When Nb2NiSi2 [Immm] is calculated with HSE, the lowest optical phonon at the zone centre (negative if imaginary) is 116.2 cm⁻¹. We ran HSE on ScZrSi2As2 [P4mm] and found that its lowest optical phonon at the zone centre (negative if imaginary) is 77.54 cm⁻¹. When Zn3S2Se [Imm2] is calculated with r²SCAN, the lowest optical phonon at the zone centre (negative if imaginary) is 77.61 cm⁻¹, the mean lattice thermal conductivity at 300 K is 20.59 W/(m K) and the mean lattice thermal conductivity at 300 K with a single isotope of each element is 21.91 W/(m K). We ran HSE on CaHOBr [P6_3mc] and found that its lowest optical phonon at the zone centre (negative if imaginary) is 46.87 cm⁻¹. We ran GGA-PBEsol on ScAu2Sn [I4/mmm] and found that its lowest optical phonon at the zone centre (negative if imaginary) is 75.61 cm⁻¹. We ran PBEsol+D3(BJ) on montroydite (HgO) [Pnma] (remark: doubtful: it relaxed to a cell whose proportions differ from the given one's by over 8%) and found that its lowest optical phonon at the zone centre (negative if imaginary) is 42.72 cm⁻¹. When HfZr2Co3Zn3In3 [Imm2] ((001) in-plane biaxial strain of +0.5%) is calculated with GGA-PBEsol, the lowest optical phonon at the zone centre (negative if imaginary) is 44.54 cm⁻¹. We ran HSE on InGeSb [P6_3mc] and found that its lowest optical phonon at the zone centre (negative if imaginary) is 43.67 cm⁻¹. We ran GGA-PBEsol on Ti5In [P-62m] ((0001) in-plane biaxial strain of +1%) and found that its lowest optical phonon at the zone centre (negative if imaginary) is 117.2 cm⁻¹. When Ga6Se5S [P3m1] (external pressure of 1.5 GPa) is calculated with r²SCAN+D3(BJ), the lowest optical phonon at the zone centre (negative if imaginary) is 20.87 cm⁻¹. When sphalerite-type cadmium selenide (ε_[110] = +3%, uniaxial) is calculated with r²SCAN, the lowest optical phonon at the zone centre (negative if imaginary) is 157.3 cm⁻¹. When ordered Cs0.5K0.5Se3At [R3] is calculated with PET-MAD-S 1.6 (machine-learned potential), the lowest optical phonon at the zone centre (negative if imaginary) is 11.98 cm⁻¹. When CsTaOBrF3 [P1] is calculated with SevenNet-l3i5+D3(BJ) (machine-learned potential), the lowest optical phonon at the zone centre (negative if imaginary) is 47.21 cm⁻¹. When TiNbVW [F-43m] ((001)-plane biaxial strain: +1.5%, cell clamped out of plane) is calculated with GGA-PBEsol, the lowest optical phonon at the zone centre (negative if imaginary) is 154.1 cm⁻¹. When Rh5Cd [P4/mmm] (ε_[110] = -1.2%, uniaxial) is calculated with PET-OMAD-S (machine-learned potential), the lowest optical phonon at the zone centre (negative if imaginary) is 81.49 cm⁻¹. We ran CHGNet 0.3.0 (machine-learned potential) on FeTaF6 [Fm-3m] (ε_[001] = -2%, uniaxial) and found that its lowest optical phonon at the zone centre (negative if imaginary) is -64.68 cm⁻¹. When MnAu5 [Cmmm] (on the lattice of MnPd5) is calculated with r²SCAN, the lowest optical phonon at the zone centre (negative if imaginary) is 91.53 cm⁻¹. When Ti2WSi6 [C222] is calculated with r²SCAN, the lowest optical phonon at the zone centre (negative if imaginary) is 126.1 cm⁻¹. We ran r²SCAN on HfRuFeAl [F-43m] (remark: doubtful) and found that its lowest optical phonon at the zone centre (negative if imaginary) is -234.6 cm⁻¹. When IrInO4 [P2_1/c] is calculated with SevenNet-l3i5 (machine-learned potential), the lowest optical phonon at the zone centre (negative if imaginary) is 68.83 cm⁻¹. When ordered K0.25Cs0.75I [Cmmm] is calculated with DFT-LDA, the lowest optical phonon at the zone centre (negative if imaginary) is 16.40 cm⁻¹. When Cs2CdS2 [Ibam] ((010) in-plane biaxial strain of +0.8%) is calculated with GGA-PBEsol, the lowest optical phonon at the zone centre (negative if imaginary) is 38.82 cm⁻¹, the mean electronic relative permittivity is 4.189 and the long-wavelength refractive index (mean over directions) is 2.047. When Ta2CoNi3 [R-3m] is calculated with SevenNet-l3i5 (machine-learned potential), the lowest optical phonon at the zone centre (negative if imaginary) is 54.79 cm⁻¹. When In5Ga2P5As2 [R3m] ((0001) in-plane biaxial strain of -1.5%) is calculated with r²SCAN, the lowest optical phonon at the zone centre (negative if imaginary) is 30.59 cm⁻¹. We ran r²SCAN on In3Ga2P5 [R3m] and found that its lowest optical phonon at the zone centre (negative if imaginary) is 43.48 cm⁻¹, its mean lattice thermal conductivity at 300 K is 34.18 W/(m K), its lattice thermal conductivity across the c axis at 300 K is 36.74 W/(m K) and its mean lattice thermal conductivity at 300 K with a single isotope of each element is 34.87 W/(m K). When zirconium monotelluride (ZrTe) [P-6m2] ((10-10) in-plane biaxial strain of +1.6%) is calculated with GGA-PBEsol, the lowest optical phonon at the zone centre (negative if imaginary) is 199.4 cm⁻¹. We ran HSE on SrGa3Si [I4mm] and found that its lowest optical phonon at the zone centre (negative if imaginary) is 87.16 cm⁻¹. We ran r²SCAN on lanthanum yttrium oxide (LaYO3) [P-6m2] and found that its lowest optical phonon at the zone centre (negative if imaginary) is 93.19 cm⁻¹, its mean lattice thermal conductivity at 300 K is 12.15 W/(m K), its lattice thermal conductivity across the c axis at 300 K is 9.965 W/(m K), its lattice thermal conductivity along the c axis at 300 K is 16.52 W/(m K) and its mean lattice thermal conductivity at 300 K with a single isotope of each element is 12.15 W/(m K). We ran r²SCAN on In6NP2As3 [P3m1] (+2% biaxial strain in the (0001) plane, other dimensions held) and found that its lowest optical phonon at the zone centre (negative if imaginary) is 29.95 cm⁻¹. When AgYS2 [I41/amd] is calculated with GGA-PBEsol, the lowest optical phonon at the zone centre (negative if imaginary) is -46.89 cm⁻¹, the mean electronic relative permittivity is 8.520, the long-wavelength refractive index (mean over directions) is 2.919 and the birefringence (extraordinary less ordinary index) is -0.230. We ran rVV10 on Ni2GeO6 [C2/m] and found that its lowest optical phonon at the zone centre (negative if imaginary) is 138.0 cm⁻¹. When InSnTe3 [P-31m] is calculated with optPBE-vdW, the lowest optical phonon at the zone centre (negative if imaginary) is 26.59 cm⁻¹.